Simulation summary

At the r2SCAN meta-GGA level, CeRhSn (P-62m, hexagonal) shows an average partial charge on cerium by Bader partitioning of 1.40 e, an average partial charge on rhodium by Bader partitioning of -1.22 e and an average partial charge on tin by Bader partitioning of -0.18 e.
At the r2SCAN meta-GGA level, Hf4C2AsP (P-6m2, hexagonal) shows an average partial charge on hafnium by Bader partitioning of 1.88 e, an average partial charge on carbon by Bader partitioning of -2.21 e, an average partial charge on arsenic by Bader partitioning of -1.49 e and an average partial charge on phosphorus by Bader partitioning of -1.63 e.
According to r2SCAN meta-GGA, Pt5SnP (P4/mmm) has an average partial charge on platinum by Bader partitioning of -0.31 e, an average partial charge on tin by Bader partitioning of 1.20 e and an average partial charge on phosphorus by Bader partitioning of 0.35 e.
At the r2SCAN meta-GGA level, Sc6Ge2AsTe3 (C2/m, monoclinic) shows an average partial charge on scandium by Bader partitioning of 1.61 e, an average partial charge on germanium by Bader partitioning of -1.95 e, an average partial charge on arsenic by Bader partitioning of -1.81 e and an average partial charge on tellurium by Bader partitioning of -1.32 e.
At the r2SCAN meta-GGA level, La2Cu3InGa4 (P-4m2, tetragonal) shows an average partial charge on lanthanum by Bader partitioning of 1.50 e, an average partial charge on copper by Bader partitioning of -0.53 e, an average partial charge on indium by Bader partitioning of -0.11 e and an average partial charge on gallium by Bader partitioning of -0.32 e.
At the r2SCAN meta-GGA level, AgSbSO2F6 (P21/c, monoclinic) shows an average partial charge on silver by Bader partitioning of 0.88 e, an average partial charge on antimony by Bader partitioning of 3.39 e, an average partial charge on sulfur by Bader partitioning of 2.51 e, an average partial charge on oxygen by Bader partitioning of -1.24 e and an average partial charge on fluorine by Bader partitioning of -0.72 e.
At the r2SCAN meta-GGA level, Y2ScGa2 (C2/m, monoclinic) shows an average partial charge on yttrium by Bader partitioning of 1.45 e, an average partial charge on scandium by Bader partitioning of 1.28 e and an average partial charge on gallium by Bader partitioning of -2.09 e.
At the r2SCAN+rVV10 level, C30H16Cl2CuN4O4 (P-1, triclinic) shows an average partial charge on nitrogen by Bader partitioning of -1.32 e, an average partial charge on hydrogen by Bader partitioning of 0.10 e, an average partial charge on copper by Bader partitioning of 1.07 e, an average partial charge on carbon by Bader partitioning of 0.29 e, an average partial charge on oxygen by Bader partitioning of -1.19 e and an average partial charge on chlorine by Bader partitioning of -0.64 e.
At the r2SCAN meta-GGA level, Hf2MnGe2 (C2/m) shows an average partial charge on hafnium by Bader partitioning of 1.36 e, an average partial charge on manganese by Bader partitioning of 0.07 e and an average partial charge on germanium by Bader partitioning of -1.39 e.
According to r2SCAN meta-GGA, AgScW2O8 (C2/c, monoclinic) has an average partial charge on silver by Bader partitioning of 0.79 e, an average partial charge on scandium by Bader partitioning of 2.18 e, an average partial charge on tungsten by Bader partitioning of 3.10 e and an average partial charge on oxygen by Bader partitioning of -1.15 e.
At the r2SCAN meta-GGA level, Ca4MgZn3 (R-3m, rhombohedral) shows an average partial charge on calcium by Bader partitioning of 1.26 e, an average partial charge on magnesium by Bader partitioning of -0.44 e and an average partial charge on zinc by Bader partitioning of -1.54 e.
According to r2SCAN meta-GGA, Y6Ru5Pt (Immm, orthorhombic) has an average partial charge on yttrium by Bader partitioning of 1.55 e, an average partial charge on ruthenium by Bader partitioning of -1.49 e and an average partial charge on platinum by Bader partitioning of -1.80 e.
According to r2SCAN meta-GGA, HfPt6Zn5 (Cmmm, orthorhombic) has an average partial charge on hafnium by Bader partitioning of 1.94 e, an average partial charge on platinum by Bader partitioning of -0.82 e and an average partial charge on zinc by Bader partitioning of 0.60 e.
At the r2SCAN+rVV10 level, C11H14CuN4O7 (P-1, triclinic) shows an average partial charge on copper by Bader partitioning of 1.16 e, an average partial charge on carbon by Bader partitioning of 0.66 e, an average partial charge on oxygen by Bader partitioning of -1.25 e, an average partial charge on nitrogen by Bader partitioning of -1.32 e and an average partial charge on hydrogen by Bader partitioning of 0.40 e.
At the r2SCAN meta-GGA level, Ti3CoZn2 (P4/mmm, tetragonal) shows an average partial charge on titanium by Bader partitioning of 1.16 e, an average partial charge on cobalt by Bader partitioning of -1.34 e and an average partial charge on zinc by Bader partitioning of -1.08 e.
According to r2SCAN meta-GGA, Ba2Pt3CuSn4 (P-4m2, tetragonal) has an average partial charge on barium by Bader partitioning of 1.29 e, an average partial charge on platinum by Bader partitioning of -1.27 e, an average partial charge on copper by Bader partitioning of -0.24 e and an average partial charge on tin by Bader partitioning of 0.37 e.
According to r2SCAN meta-GGA, V4W3Al (Pmmm) has an average partial charge on vanadium by Bader partitioning of 0.66 e, an average partial charge on tungsten by Bader partitioning of -0.95 e and an average partial charge on aluminum by Bader partitioning of 0.20 e.
According to r2SCAN meta-GGA, CsTlCaF6 (Imma, orthorhombic) has an average partial charge on cesium by Bader partitioning of 0.95 e, an average partial charge on thallium by Bader partitioning of 1.95 e, an average partial charge on calcium by Bader partitioning of 1.68 e and an average partial charge on fluorine by Bader partitioning of -0.76 e.
According to r2SCAN+U, CsCoCl3·2H2O (Pcca) has an average partial charge on cesium by Bader partitioning of 0.89 e, an average partial charge on cobalt by Bader partitioning of 1.35 e, an average partial charge on oxygen by Bader partitioning of -1.24 e, an average partial charge on hydrogen by Bader partitioning of 0.61 e and an average partial charge on chlorine by Bader partitioning of -0.74 e.
At the r2SCAN meta-GGA level, Sr4Rh3C5 (C2/m, monoclinic) shows an average partial charge on strontium by Bader partitioning of 1.44 e, an average partial charge on rhodium by Bader partitioning of -0.45 e and an average partial charge on carbon by Bader partitioning of -0.88 e.
At the r2SCAN+rVV10 level, Tl3AcPu2Se6 (C2/m) shows an average partial charge on thallium by Bader partitioning of 0.55 e, an average partial charge on actinium by Bader partitioning of 1.98 e, an average partial charge on plutonium by Bader partitioning of 1.72 e and an average partial charge on selenium by Bader partitioning of -1.18 e.
According to r2SCAN meta-GGA, Mg2ZrPd9 (P4/mmm, tetragonal) has an average partial charge on magnesium by Bader partitioning of 1.61 e, an average partial charge on zirconium by Bader partitioning of 1.82 e and an average partial charge on palladium by Bader partitioning of -0.56 e.
At the r2SCAN+rVV10 level, Cs2LiCmCl6 (Fm-3m) shows an average partial charge on cesium by Bader partitioning of 0.88 e, an average partial charge on lithium by Bader partitioning of 0.92 e, a ⟨q_Bader⟩(Cm) of 2.03 e and an average partial charge on chlorine by Bader partitioning of -0.78 e.
At the r2SCAN meta-GGA level, SrIr2Zn5 (Immm, orthorhombic) shows an average partial charge on strontium by Bader partitioning of 1.43 e, an average partial charge on iridium by Bader partitioning of -1.35 e and an average partial charge on zinc by Bader partitioning of 0.25 e.
According to r2SCAN meta-GGA, ScPd4Cu (Cmmm, orthorhombic) has an average partial charge on scandium by Bader partitioning of 1.64 e, an average partial charge on palladium by Bader partitioning of -0.40 e and an average partial charge on copper by Bader partitioning of -0.03 e.
At the r2SCAN meta-GGA level, Sr2AgIn4Al3 (P-4m2) shows an average partial charge on strontium by Bader partitioning of 1.38 e, an average partial charge on silver by Bader partitioning of -0.56 e, an average partial charge on indium by Bader partitioning of -0.81 e and an average partial charge on aluminum by Bader partitioning of 0.35 e.
At the r2SCAN meta-GGA level, K3IO5 (P4/nmm) shows an average partial charge on potassium by Bader partitioning of 0.87 e, an average partial charge on iodine by Bader partitioning of 3.42 e and an average partial charge on oxygen by Bader partitioning of -1.21 e.
According to r2SCAN meta-GGA, La3Cu3Ga8 (Immm, orthorhombic) has an average partial charge on lanthanum by Bader partitioning of 1.37 e, an average partial charge on copper by Bader partitioning of -0.28 e and an average partial charge on gallium by Bader partitioning of -0.41 e.
At the r2SCAN meta-GGA level, La2GeB2O8 (Pbcn, orthorhombic) shows an average partial charge on lanthanum by Bader partitioning of 2.25 e, an average partial charge on germanium by Bader partitioning of 2.46 e, an average partial charge on boron by Bader partitioning of 2.42 e and an average partial charge on oxygen by Bader partitioning of -1.47 e.
According to r2SCAN meta-GGA, Ho4Ni11In20 (C2/m) has an average partial charge on holmium by Bader partitioning of 1.50 e, an average partial charge on nickel by Bader partitioning of -0.59 e and an average partial charge on indium by Bader partitioning of 0.02 e.
According to r2SCAN meta-GGA, RbNbTeO6 (Imma, orthorhombic) has an average partial charge on rubidium by Bader partitioning of 0.92 e, an average partial charge on niobium by Bader partitioning of 2.94 e, an average partial charge on tellurium by Bader partitioning of 3.53 e and an average partial charge on oxygen by Bader partitioning of -1.23 e.
At the r2SCAN meta-GGA level, La3Ni2Zn7 (R-3m) shows an average partial charge on lanthanum by Bader partitioning of 1.16 e, an average partial charge on nickel by Bader partitioning of -0.48 e and an average partial charge on zinc by Bader partitioning of -0.36 e.